DFT results

We ran DFT (r2SCAN) on CoRh3As4 [Pm] and found that its modulus of elasticity in shear is 70.6 GPa, its Young's modulus E is 185 GPa, its Poisson's ratio ν is 0.31, its density is 9.15 g/cm^3, its inverse volume compressibility is 159 GPa and its universal anisotropy index A^U is 0.10.

We ran r2SCAN+rVV10 on the Zn2TeS(110) surface [Pna21] and found that its γ_surf is 0.5 J m-2.

When TaV2C [C2221] is calculated with DFT (r2SCAN), the −ΔE for reaction with Mg(s) is 0.00 eV per Mg atom and the mass of Mg taken up in step 1 relative to initial sample mass is 0.0 %.

We ran DFT (LDA) on Sc6SiGeC2 [Fm-3m] ((001) in-plane biaxial strain of -1.6%) and found that its computed band gap Eg is 0.0 eV.

We ran r2SCAN+U on Cr4Si2O7Br2 [Pc] and found that its largest local spin moment inside an integration sphere is 3.11 μB, its mean spin-splitting energy over the uppermost 1 eV of the occupied bands is 0.004 eV and its average spin splitting in the lowest 1 eV of unoccupied states is 0.002 eV.

When GdSnGe [Cmcm] is calculated with DFT (r2SCAN), the interband contribution to ε2 at 0.5 eV is 60, the interband contribution to ε2 at 0.75 eV is 34, the interband contribution to ε2 at 1 eV is 22, the interband contribution to ε2 at 1.25 eV is 20, the interband contribution to ε2 at 1.5 eV is 17 and the interband contribution to ε2 at 2 eV is 16.

When Rb2PaI8 [C2/m] is calculated with r2SCAN+rVV10, the Fermi-level density of states g(EF) in the presence of SOC is 0.35 per eV per atom.

When TaRuN [P4/nmm] is calculated with PET-OMAD-S (machine-learned potential) (remark: without LO-TO splitting), the highest phonon wavenumber at q = 0 (without LO–TO splitting) is 588 cm^-1.

When Sc2Cu2In [P42/mnm] is calculated with DFT (r2SCAN), the magnitude of e²qQ/h at the In site is 205 MHz and the In NQR frequency ν_NQR (highest line) is 34.2 MHz.

When LaFe12 [I4/mmm] is calculated with DFT (r2SCAN), the mean La Bader volume is 19.8 Å^3 and the mean Fe Bader volume is 13.2 Å^3.

We ran r2SCAN+rVV10 on Hf3Ge(110) (P42/n)/copper niobium sulfide (110) (P-43m) and found that its d_min (film–substrate) is 2.44 Å and its interface dipole potential is -1.33 eV.

We ran DFT (r2SCAN) on Ba4NpZr3O12 [Im-3m] and found that its E above hull is 21 meV atom⁻¹, its atomisation energy per atom is 6.72 eV per atom, its density is 6.71 g/cm^3 and its E_form (SOC) is -3.536 eV per atom.

When Ac2(CN2)S2 [C2/m] (at 600 K) is calculated with DFT (r2SCAN), the cubic anharmonicity of the forces at classical thermal amplitudes as a percentage of the harmonic term is 22, the percent of heat-carrying phonon scattering due to four-phonon processes is 10 and the percentage of κ_lat carried by phonon coherences is 7.

We ran DFT (r2SCAN) on HfZrAu2Ge4 [P4mm] and found that its Hf 5d PDOS at EF (states/eV/Hf atom) is 0.64, its Zr 4d PDOS at EF (states/eV/Zr atom) is 0.72, its Au 5d PDOS at EF (states/eV/Au atom) is 0.13, its Ge 4s PDOS at EF (states/eV/Ge atom) is 0.025 and its Ge 4p PDOS at EF (states/eV/Ge atom) is 0.27.

When Rh2PtGa2 [P-3m1] is calculated with DFT (r2SCAN), the Rh 4d PDOS at EF (states/eV/Rh atom) is 0.62, the Pt 5d PDOS at EF (states/eV/Pt atom) is 0.24, the Ga 4s PDOS at EF (states/eV/Ga atom) is 0.045 and the Ga 4p PDOS at EF (states/eV/Ga atom) is 0.20.

We ran PBEsol+DMFT on FeNi3S4 [P-43m] and found that its largest lasting magnetic moment of any d shell in the paramagnetic regime is 0.613 μB, its maximum short-time (τ = 0) d-shell moment is 1.897 μB and its quasiparticle mass renormalization is 1.546.